Simulation summary

[DFT-r2SCAN] cubic Rh2As (100) surface in Fm-3m, outermost layer 2 Rh, subsurface As and, on the other side, outermost layer As, subsurface 2 Rh: mean surface energy = 1.87 J/m², mean tensile surface stress averaged over directions = 2.7 N/m
[r2SCAN+rVV10] cubic TiBa4As4 (210) surface in P-43n, outermost layer As (out of Ba5As2), subsurface Ba, As, Ba2As (out of Ba5As), Ti, 4 Ba (out of Ba5As) and As and, on the other side, outermost layer BaAs (out of Ba5As), subsurface 3 Ba (out of Ba5As), BaAs, BaAs5, Ti, Ba5As (out of Ba5As2) and Ba2As5: mean surface energy = 0.78 J/m², filled surface states above valence top = 0.47 eV, empty surface states below conduction bottom = 0.47 eV, mean tensile surface stress averaged over directions = 0.3 N/m
[DFT-r2SCAN] monoclinic CuGeSiP3 (100) surface in Cm, outermost layer GeP, subsurface CuP and, on the other side, outermost layer SiP, subsurface CuP: mean surface energy = 1.03 J/m², mean tensile surface stress averaged over directions = 2.5 N/m
[DFT-r2SCAN] orthorhombic Au2Mg3Sc (001) surface in Pmc2_1, outermost layer Mg, subsurface Sc and, on the other side, outermost layer Mg, subsurface Au: mean surface energy = 1.05 J/m², mean tensile surface stress averaged over directions = 0.8 N/m
[DFT-r2SCAN] orthorhombic AlTi3C (001) surface in Cmcm, outermost layer TiAl, subsurface Ti and, on the other side, outermost layer Ti, subsurface C: mean surface energy = 2.17 J/m², mean tensile surface stress averaged over directions = 2.4 N/m
[DFT-r2SCAN] orthorhombic SnZn5Nd2 (010) surface in Cmcm, outermost layer half a layer of Sn, subsurface 2 Nd and, on the other side, outermost layer half a layer of Sn, subsurface Zn: mean surface energy = 1.15 J/m², mean tensile surface stress averaged over directions = 0.8 N/m
[DFT-r2SCAN] CaBe2Ge2-type Ir2YSi2 (001) surface, outermost layer half a layer of Y, subsurface Ir and, on the other side, outermost layer half a layer of Y, subsurface Si: mean surface energy = 1.98 J/m², mean tensile surface stress averaged over directions = 1.7 N/m
[r2SCAN+rVV10] orthorhombic Bi5InLa2 (110) surface in Cmmm, outermost layer La, subsurface Bi and, on the other side, outermost layer 2 Bi, subsurface La: mean surface energy = 0.73 J/m², mean tensile surface stress averaged over directions = 0.8 N/m
[DFT-r2SCAN] orthorhombic Ni4LaSi (010) surface in Cmmm, outermost layer Ni, subsurface 2 Ni and, on the other side, outermost layer LaSi, subsurface Ni: mean surface energy = 1.71 J/m², mean tensile surface stress averaged over directions = 1.5 N/m
[DFT-r2SCAN] rhombohedral Pd3Te2 (01-12) surface in R32, outermost layer half a layer of Pd, subsurface Pd and Te: mean surface energy = 0.62 J/m², mean tensile surface stress averaged over directions = 0.8 N/m
[DFT-r2SCAN] cubic Fe3MgSr4O12 (110) surface in Im-3m, outermost layer half a layer of O, subsurface half a layer of O and Sr2Fe2O2 and, on the other side, outermost layer half a layer of O, subsurface half a layer of O and Sr2MgFeO2: mean surface energy = 1.22 J/m², mean tensile surface stress averaged over directions = -0.2 N/m
[DFT-r2SCAN] TaNb2Mn3 in P4/mmm, (100) surface, ending in TaNb2 over 3 Mn and, on the other side, ending in 3 Mn over TaNb2: mean surface energy = 3.69 J/m², mean tensile surface stress averaged over directions = 2.4 N/m
[DFT-r2SCAN] SmAu3Al7 in R-3c, (10-11) surface, ending in AuAl over Sm and, on the other side, ending in Al over Al, AuAl and Al: mean surface energy = 1.38 J/m², mean tensile surface stress averaged over directions = 0.6 N/m
[DFT-r2SCAN] orthorhombic ZnCo2Y6 (011) surface in Immm, outermost layer Zn, subsurface Y and, on the other side, outermost layer Y, subsurface Co: mean surface energy = 1.11 J/m², mean tensile surface stress averaged over directions = 0.9 N/m
[DFT-r2SCAN] tetragonal Sn3AuCa4 (100) surface in P4/mmm, outermost layer half a layer of Ca, subsurface AuSn3: mean surface energy = 0.96 J/m², mean tensile surface stress averaged over directions = 0.0 N/m
[DFT-r2SCAN] cubic AuLiSb (311) surface in F-43m, outermost layer half a layer of Sb, subsurface Au and, on the other side, outermost layer half a layer of Sb, subsurface Li: mean surface energy = 0.31 J/m², mean tensile surface stress averaged over directions = -0.3 N/m